{"compound": "Ge₀.₄₄Se₀.₃₂Sb₀.₂₄ glass", "method": "r2SCAN+rVV10", "remark": "a learned potential made the glass", "density ρ [g/cm3]": 5.24}
{"compound": "RbSbBrF₃", "space_group": "P1̄, No. 2", "system": "Br self-interstitial (Brᵢ)", "method": "r2SCAN with HSE06 band edges", "zero-phonon line for electron capture in charge state 0 [eV]": 3.14, "lattice reorganization energy λ (e⁻ capture, initial q = 0) [eV]": 1.23, "average phonon energy for electron capture in charge state 0 [meV]": 19, "lower-bound estimate of the Huang–Rhys parameter S for electron trapping in charge state 0": 63.3, "classical barrier for electron capture by multiphonon emission at a center of charge 0 [eV]": 0.74, "emission peak energy for radiative electron capture in charge state 0 [eV]": 1.91}
{"compound": "Sr2LuNbO6", "space_group": "C2/m", "method": "HSE06", "calculated Eg [eV]": 4.82}
{"compound": "Re₂Th₂Si₂C", "space_group": "C2/m, No. 12", "method": "r2SCAN + SOC", "remark": "The undoped crystal's own electrons and holes change the coefficient by 10 μV/K or more up to 10²¹ per cm³ at 300 K, up to 10²¹ at 600 K and up to 10²¹ at 900 K, and the second set's often at heavier doping and lower temperature too. Those values, of which some even have their sign reversed, hang on the overlap, and on giving electrons and holes the same relaxation time. r2SCAN can close a real gap. HSE06 gives these bands no gap", "intrinsic S at 300 K [μV K⁻¹]": -9, "intrinsic S at 600 K [μV K⁻¹]": -9, "intrinsic S at 900 K [μV K⁻¹]": -7}
{"compound": "AgYSeS", "space_group": "P2₁, No. 4", "method": "r²SCAN", "b-axis hole effective mass [m_0]": 0.51, "hole effective mass mh* at 26° from the (100) normal [m_0]": 0.64, "hole eff. mass (6° from [101̄]) [m_0]": 0.74}
{"compound": "AlZr₄C₃", "space_group": "P6₃/mmc, No. 194", "system": "neutral Zr self-interstitial (Zrᵢ), supercell size: 48 atoms, reference: pure elements", "method": "OFR2", "remark": "doubtful: it includes the strain energy of another functional's geometry", "formation energy E_f [eV]": 0.17}
{"compound": "Ga₃Co₈Mn₄Si", "space_group": "R3̄m, No. 166", "method": "r²SCAN", "density of electronic states at εF [per eV per atom]": 0.50}
{"compound": "RhPtBa₂O₆", "space_group": "C2/m, No. 12", "method": "r²SCAN", "net spin moment [Bohr magnetons per atom]": 0.10}
{"compound": "KYbN₄H₈", "space_group": "C2/c, No. 15", "method": "r²SCAN", "Vzz(K) [×10²¹ V/m²]": 2.24, "EFG asymmetry parameter η at the K site": 0.64, "size of the K NMR quadrupolar coupling CQ [MHz]": 3.26, "K NQR frequency ν_NQR (highest line) [MHz]": 1.74}
{"compound": "Po2Bi2S", "system": "sheet, two layers, parallel, Po over S", "method": "HSE06+D3", "calculated smallest valence-to-conduction band gap at the same k-point [eV]": 0.878, "interlayer binding energy of the bilayer [J/m2]": 0.283}
{"compound": "ZrTi2Pt4Sb4", "space_group": "I-42m", "method": "r²SCAN", "conduction-band Fröhlich electron–phonon coupling constant": 0.216, "polaronic binding energy of a conduction electron [meV]": 5.4, "polaron mass for electrons [m_0]": 0.87, "mean energy of the longitudinal polar phonons [meV]": 25}
{"compound": "LiCaCu2Al2", "space_group": "Cmmm", "system": "(130) surface", "method": "PBEsol", "γ_surf [J/m2]": 1.11}